{"formula": "trigonal V3SnS5Te3", "sg": "No. 156", "xc": "DFT (LDA)", "remark": "another spin order may be lower", "total magnetic moment [μB per formula unit]": 2.00}
{"formula": "rhombohedral Zr2B", "sg": "No. 166", "xc": "DFT (r2SCAN)", "magnetic moment [μB per formula unit]": 0.00}
{"formula": "ReRu", "sg": "Pm-3m", "xc": "LAK", "remark": "doubtful; another spin order may be lower", "magnetic moment per formula unit [μB]": 2.25}
{"formula": "TiIr2Zn", "sg": "Fm-3m", "xc": "DFT (r2SCAN)", "net magnetic moment [μB per formula unit]": 0.00}
{"formula": "hexagonal AlPtMn", "sg": "No. 194", "xc": "DFT (r2SCAN)", "magnetic moment per formula unit [μB]": 4.01}
{"formula": "LiFeGe", "sg": "Pmmn", "xc": "DFT (r2SCAN)", "total magnetic moment per formula unit [μB]": 2.6}
{"formula": "rock-salt LuTe", "sg": "Fm-3m", "xc": "DFT-PBEsol", "magnetic moment per formula unit [μB]": 0.00}
{"formula": "trigonal Cd3Mn9CN2", "sg": "No. 164", "xc": "hybrid DFT (HSE06)", "remark": "another spin order may be lower", "net moment per formula unit [μB]": 33.80}